Calculations on CuIn₃RhY₃Zn (P6̄2c) with MACE-MPA-0 (machine-learned potential) yield an enthalpy of formation of -0.56 eV/atom.
Calculations on Ba₂HIO (C2/m) with r2SCAN+rVV10 yield an enthalpy of formation of -2.02 eV/atom.
With r2SCAN, we obtain for Ba₄RhSb (C2/c) an enthalpy of formation of -0.60 eV/atom.
Calculations on AcK₂LaSe₄ (P2/m) with r2SCAN+SOC yield an enthalpy of formation of -2.10 eV/atom.